First-principles data

crystal; symmetry; theory; result
Ca2ZnOsO6; P21/c, monoclinic; DFT (r2SCAN); "mean atoms-in-molecules (AIM) basin volume for Ca 11.3 Å3; mean atoms-in-molecules (AIM) basin volume for Zn 8.5 Å3; mean atoms-in-molecules (AIM) basin volume for Os 9.9 Å3; mean atoms-in-molecules (AIM) basin volume for O 12.4 Å3"
ordered Ba0.5Sr0.5Cu; P63mc, hexagonal; r2SCAN+rVV10; "mean atoms-in-molecules (AIM) basin volume for Ba 40.1 Å3; mean atoms-in-molecules (AIM) basin volume for Sr 39.1 Å3; mean atoms-in-molecules (AIM) basin volume for Cu 25.6 Å3"
Ba2InNbO6; P4/mmm, tetragonal; DFT (r2SCAN); "mean atoms-in-molecules (AIM) basin volume for Ba 22.2 Å3; mean atoms-in-molecules (AIM) basin volume for In 10.8 Å3; mean atoms-in-molecules (AIM) basin volume for Nb 9.2 Å3; mean atoms-in-molecules (AIM) basin volume for O 13.4 Å3"
ordered Hf0.2Ti0.8Mn; P4/mmm, tetragonal; DFT (r2SCAN); "mean atoms-in-molecules (AIM) basin volume for Hf 17.0 Å3; mean atoms-in-molecules (AIM) basin volume for Ti 11.0 Å3; mean atoms-in-molecules (AIM) basin volume for Mn 17.8 Å3"
LaInPO; R-3m, rhombohedral; DFT (r2SCAN); "mean atoms-in-molecules (AIM) basin volume for La 19.9 Å3; mean atoms-in-molecules (AIM) basin volume for In 24.7 Å3; mean atoms-in-molecules (AIM) basin volume for P 28.4 Å3; mean atoms-in-molecules (AIM) basin volume for O 15.2 Å3"
C20H14F4O4; P-1; r2SCAN+rVV10; "mean atoms-in-molecules (AIM) basin volume for C 9.3 Å3; mean atoms-in-molecules (AIM) basin volume for H 5.7 Å3; mean atoms-in-molecules (AIM) basin volume for O 15.2 Å3; mean atoms-in-molecules (AIM) basin volume for F 16.4 Å3"
W3MoTe2Se6; P-6m2; r2SCAN+rVV10; "mean atoms-in-molecules (AIM) basin volume for W 15.0 Å3; mean atoms-in-molecules (AIM) basin volume for Mo 14.1 Å3; mean atoms-in-molecules (AIM) basin volume for Te 27.8 Å3; mean atoms-in-molecules (AIM) basin volume for Se 24.6 Å3"
C26H26O8; P-1; r2SCAN+rVV10; "mean atoms-in-molecules (AIM) basin volume for C 9.9 Å3; mean atoms-in-molecules (AIM) basin volume for H 5.5 Å3; mean atoms-in-molecules (AIM) basin volume for O 16.6 Å3"
C12H8B2I2; C2/m, monoclinic; r2SCAN+rVV10; "mean atoms-in-molecules (AIM) basin volume for C 12.0 Å3; mean atoms-in-molecules (AIM) basin volume for H 6.7 Å3; mean atoms-in-molecules (AIM) basin volume for B 4.5 Å3; mean atoms-in-molecules (AIM) basin volume for I 45.7 Å3"
Cs2CrH4F10; P21/c, monoclinic; r2SCAN+U; "mean atoms-in-molecules (AIM) basin volume for Cs 34.7 Å3; mean atoms-in-molecules (AIM) basin volume for Cr 6.3 Å3; mean atoms-in-molecules (AIM) basin volume for H 1.0 Å3; mean atoms-in-molecules (AIM) basin volume for F 16.5 Å3"
RaFeRuO6; P312, trigonal; r2SCAN+U; "mean atoms-in-molecules (AIM) basin volume for Ra 29.4 Å3; mean atoms-in-molecules (AIM) basin volume for Fe 6.4 Å3; mean atoms-in-molecules (AIM) basin volume for Ru 10.0 Å3; mean atoms-in-molecules (AIM) basin volume for O 14.3 Å3"
NaBa4U3O12; Im-3m, cubic; r2SCAN+U; "mean atoms-in-molecules (AIM) basin volume for Na 7.8 Å3; mean atoms-in-molecules (AIM) basin volume for Ba 25.2 Å3; mean atoms-in-molecules (AIM) basin volume for U 14.7 Å3; mean atoms-in-molecules (AIM) basin volume for O 15.4 Å3"
CaLa2Sn; P4/mmm; DFT (r2SCAN); "mean atoms-in-molecules (AIM) basin volume for Ca 16.8 Å3; mean atoms-in-molecules (AIM) basin volume for La 32.0 Å3; mean atoms-in-molecules (AIM) basin volume for Sn 47.6 Å3"
RbV3Cl12; P-3, trigonal; r2SCAN+U+rVV10; "mean atoms-in-molecules (AIM) basin volume for Rb 27.0 Å3; mean atoms-in-molecules (AIM) basin volume for V 10.1 Å3; mean atoms-in-molecules (AIM) basin volume for Cl 34.0 Å3"
Y3Rh6Si5; Pmmn, orthorhombic; DFT (r2SCAN); "mean atoms-in-molecules (AIM) basin volume for Y 14.5 Å3; mean atoms-in-molecules (AIM) basin volume for Rh 19.6 Å3; mean atoms-in-molecules (AIM) basin volume for Si 14.7 Å3"
Zr2Zn3In3; Pmmm, orthorhombic; DFT (r2SCAN); "mean atoms-in-molecules (AIM) basin volume for Zr 16.2 Å3; mean atoms-in-molecules (AIM) basin volume for Zn 17.8 Å3; mean atoms-in-molecules (AIM) basin volume for In 22.3 Å3"
NiRhZnIn; Pmmm, orthorhombic; DFT (r2SCAN); "mean atoms-in-molecules (AIM) basin volume for Ni 13.1 Å3; mean atoms-in-molecules (AIM) basin volume for Rh 17.3 Å3; mean atoms-in-molecules (AIM) basin volume for Zn 11.9 Å3; mean atoms-in-molecules (AIM) basin volume for In 14.7 Å3"
K2Li2NpTe4; C2/m, monoclinic; r2SCAN+rVV10; "mean atoms-in-molecules (AIM) basin volume for K 23.1 Å3; mean atoms-in-molecules (AIM) basin volume for Li 3.9 Å3; mean atoms-in-molecules (AIM) basin volume for Np 22.4 Å3; mean atoms-in-molecules (AIM) basin volume for Te 52.1 Å3"
Cs2Mg2Te2Se; C2/m, monoclinic; r2SCAN+rVV10; "mean atoms-in-molecules (AIM) basin volume for Cs 40.3 Å3; mean atoms-in-molecules (AIM) basin volume for Mg 7.2 Å3; mean atoms-in-molecules (AIM) basin volume for Te 59.3 Å3; mean atoms-in-molecules (AIM) basin volume for Se 45.1 Å3"
LaRuIn4; Pmma; DFT (r2SCAN); "mean atoms-in-molecules (AIM) basin volume for La 24.5 Å3; mean atoms-in-molecules (AIM) basin volume for Ru 21.6 Å3; mean atoms-in-molecules (AIM) basin volume for In 23.8 Å3"
ZrCo5Ga7; Imm2, orthorhombic; DFT (r2SCAN); "mean atoms-in-molecules (AIM) basin volume for Zr 14.5 Å3; mean atoms-in-molecules (AIM) basin volume for Co 12.5 Å3; mean atoms-in-molecules (AIM) basin volume for Ga 14.2 Å3"
Sr2Au3Ga4Si; P-4m2; DFT (r2SCAN); "mean atoms-in-molecules (AIM) basin volume for Sr 18.7 Å3; mean atoms-in-molecules (AIM) basin volume for Au 27.3 Å3; mean atoms-in-molecules (AIM) basin volume for Ga 17.2 Å3; mean atoms-in-molecules (AIM) basin volume for Si 21.9 Å3"
Ba3Mg7Ge4; C2/m; DFT (r2SCAN); "mean atoms-in-molecules (AIM) basin volume for Ba 28.5 Å3; mean atoms-in-molecules (AIM) basin volume for Mg 13.2 Å3; mean atoms-in-molecules (AIM) basin volume for Ge 46.9 Å3"
C8H22N2O7; P21, monoclinic; r2SCAN+rVV10; "mean atoms-in-molecules (AIM) basin volume for C 7.0 Å3; mean atoms-in-molecules (AIM) basin volume for H 4.2 Å3; mean atoms-in-molecules (AIM) basin volume for O 18.0 Å3; mean atoms-in-molecules (AIM) basin volume for N 12.3 Å3"
Sr6CaMn4O13; P21, monoclinic; r2SCAN+U; "mean atoms-in-molecules (AIM) basin volume for Sr 16.3 Å3; mean atoms-in-molecules (AIM) basin volume for Ca 11.8 Å3; mean atoms-in-molecules (AIM) basin volume for Mn 9.4 Å3; mean atoms-in-molecules (AIM) basin volume for O 14.1 Å3"
NbNi2Ru; P4/mmm, tetragonal; DFT (r2SCAN); "mean atoms-in-molecules (AIM) basin volume for Nb 12.1 Å3; mean atoms-in-molecules (AIM) basin volume for Ni 11.9 Å3; mean atoms-in-molecules (AIM) basin volume for Ru 15.7 Å3"
Ca3WN4; Pmn21; DFT (r2SCAN); "mean atoms-in-molecules (AIM) basin volume for Ca 13.3 Å3; mean atoms-in-molecules (AIM) basin volume for W 12.8 Å3; mean atoms-in-molecules (AIM) basin volume for N 19.7 Å3"
Pd2CuAu; R3m; DFT (r2SCAN); "mean atoms-in-molecules (AIM) basin volume for Pd 15.5 Å3; mean atoms-in-molecules (AIM) basin volume for Cu 11.7 Å3; mean atoms-in-molecules (AIM) basin volume for Au 16.8 Å3"
LaCoAg; C2/m, monoclinic; DFT (r2SCAN); "mean atoms-in-molecules (AIM) basin volume for La 23.6 Å3; mean atoms-in-molecules (AIM) basin volume for Co 17.0 Å3; mean atoms-in-molecules (AIM) basin volume for Ag 24.6 Å3"
Mg2ZrPd2; Cmmm; DFT (r2SCAN); "mean atoms-in-molecules (AIM) basin volume for Mg 11.8 Å3; mean atoms-in-molecules (AIM) basin volume for Zr 14.3 Å3; mean atoms-in-molecules (AIM) basin volume for Pd 28.6 Å3"
HgP2; P-3m1, trigonal; r2SCAN+rVV10; "mean atoms-in-molecules (AIM) basin volume for Hg 29.1 Å3; mean atoms-in-molecules (AIM) basin volume for P 19.7 Å3"
MgAgAl4; C2/m, monoclinic; DFT (r2SCAN); "mean atoms-in-molecules (AIM) basin volume for Mg 5.9 Å3; mean atoms-in-molecules (AIM) basin volume for Ag 23.1 Å3; mean atoms-in-molecules (AIM) basin volume for Al 18.4 Å3"